DFT results

| Crystal | Symmetry | Theory | Luminous transmittance of a 10 nm thick film [%] | Bandwidth of hyperbolic dispersion [eV] | Interband ε<sub>2</sub> averaged over 800–2500 nm |
|---|---|---|---|---|---|
| Sc<sub>6</sub>O<sub>5</sub> | C2/m, monoclinic | r2SCAN meta-GGA | 46 | 0.00 | 46 |
| LiY<sub>4</sub>Se<sub>5</sub> | I4/m, tetragonal | r2SCAN meta-GGA | 86 | 0.00 | 12 |
| C<sub>12</sub>H<sub>2</sub>AgCl<sub>2</sub>N<sub>4</sub> | P2/c, monoclinic | r2SCAN+rVV10 | 94 | 0.43 | 4.8 |
| SrCaAg<sub>2</sub>Zn<sub>2</sub> | P-3m1, trigonal | r2SCAN meta-GGA | 41 | 0.00 | 25 |
| Sr<sub>2</sub>BiF<sub>8</sub> | Immm, orthorhombic | r2SCAN meta-GGA | 92 | 0.62 | 0.17 |
| SrCaN | R3m | r2SCAN+rVV10 | 64 | 0.92 | 0.02 |
| SrY4Se5 | C2/m | r2SCAN+rVV10 | 79 | 0.20 | 25 |
| MgHf<sub>4</sub>N<sub>5</sub> | I4/m, tetragonal | r2SCAN meta-GGA | 61 | 0.00 | 11 |
| Y<sub>3</sub>NS<sub>2</sub> | P-3m1, trigonal | r2SCAN meta-GGA | 85 | 0.00 | 18 |
| Ba<sub>3</sub>Au<sub>2</sub>Zn | P4/mmm, tetragonal | r2SCAN meta-GGA | 50 | 0.00 | 14 |
| CaSc<sub>4</sub>O<sub>6</sub> | Cmcm, orthorhombic | r2SCAN meta-GGA | 89 | 0.69 | 8.2 |
| Mg<sub>2</sub>NiAuN | P4/mmm, tetragonal | r2SCAN meta-GGA | 24 | 0.00 | 37 |
| SrIr<sub>3</sub>Sn<sub>2</sub> | P6/mmm, hexagonal | r2SCAN meta-GGA | 35 | 0.00 | 30 |
| Y<sub>3</sub>N<sub>2</sub>S | P6<sub>3</sub>/mmc, hexagonal | r2SCAN meta-GGA | 81 | 0.85 | 7.9 |